At the r2SCAN level, a Co3B(041) slab [Cmcm] shows a work function of 4.51 eV.
At the r2SCAN level, a CrB-type YSi(111) slab [Cmcm] shows a work function of 3.61 eV.
At the r2SCAN level, a RhBaGe3(100) slab [I4mm] (RhBaGe3-terminated, with RhBaGe3 beneath) shows a work function of 3.52 eV.
At the r2SCAN level, an AuY3(100) slab [Pnma] (terminated by 2 Y, with Au beneath) shows a work function of 2.86 eV.
At the r2SCAN level, a FeMnB(110) slab [C2/m] shows a work function of 4.81 eV.
According to r2SCAN, a Sn4ZnTc(001) slab [I4/mcm] has a work function of 4.14 eV.
At the r2SCAN level, an orthorhombic SnCu4S4(110) slab shows a work function of 5.15 eV.
According to r2SCAN, the (10-17) surface of CaCu4P2 [R-3m] has a work function of 4.23 eV.
According to r²SCAN+rVV10, a Bi2CoTm6(10-10) slab [P-62m] (Tm-terminated, with Bi beneath) has a work function of 3.38 eV.
According to r2SCAN, the (100) surface of TaMo5 [C2/m] (ending in 2 Mo over TaMo) has a work function of 3.93 eV.
According to r2SCAN, a Ga4InAg3La2(100) slab [P-4m2] (LaAg2Ga2-terminated, with LaAgInGa2 beneath) has a work function of 3.85 eV.
At the optPBE-vdW level, the (101) surface of MgLa2Cu2 [P4/mbm] (3.5 Å film) shows a work function of 3.15 eV.
According to r2SCAN, the (101) surface of SmRhSi3 [I4mm] (ending in Sm over Si) has a work function of 2.46 eV.
According to r2SCAN, a MgCr3S6O24(01-12) slab [R3] (terminated by O (out of 3 O), with O and O beneath) has a work function of 8.00 eV.
At the r2SCAN level, the (001) surface of ScRh4In3 [I4/mmm] shows a work function of 4.13 eV.
According to r2SCAN, the (100) surface of MnFe3B4 [Pm] (ending in FeB over MnB) has a work function of 4.56 eV.
According to SCAN+rVV10, the (11-20) surface of HfAuAl [P63/mmc] (6.7 Å film) has a work function of 4.82 eV.
According to r²SCAN+rVV10, a NiV(101) slab [P4/nmm] (10.3 Å thin film) has a work function of 4.78 eV.
According to r2SCAN, a Mo2TaB2(301) slab [P4/mbm] has a work function of 4.36 eV.
At the r²SCAN+rVV10 level, a CsCl-type RuSi(211) slab shows a work function of 4.91 eV.
According to r2SCAN, a ZnBePtRh(110) slab [F-43m] has a work function of 4.85 eV.
According to r2SCAN, a NiSr8(110) slab [Fm-3m] has a work function of 2.63 eV.
According to optB88-vdW, a GaZnTa4C2(11-20) slab [P-6m2] (6.2 Å thin film) has a work function of 3.98 eV.
According to r2SCAN, a Mg2Th(100) slab [Fd-3m] (terminated by a half layer of Mg, with Th beneath) has a work function of 3.39 eV.
According to PBEsol, a Ru3Cr(0001) slab [P63/mmc] (10.6 Å thin film) has a work function of 4.96 eV.
At the r2SCAN level, a Rh2YSi2(105) slab [I4/mmm] shows a work function of 3.92 eV.
According to r2SCAN, an AgPd2Ca2(101) slab [Immm] (terminated by a half layer of Ag, with Ca beneath) has a work function of 2.99 eV.
According to r2SCAN, an Ir5Mg2SiB2(100) slab [P4/mbm] (Mg-terminated, with Ir beneath) has a work function of 4.62 eV.
At the r2SCAN level, a FeSc3Si3(001) slab [C2/m] (Sc-terminated, with Si beneath) shows a work function of 3.53 eV.
According to r2SCAN, a Ti2Zr(11-20) slab [P6/mmm] has a work function of 4.15 eV.
According to r2SCAN, a Ta2H3(10-11) slab [R-3c] has a work function of 4.23 eV.
According to r2SCAN, the (110) surface of Cu3AsS4 [I-42m] (ending in Cu2S2 over CuAsS2) has a work function of 5.78 eV.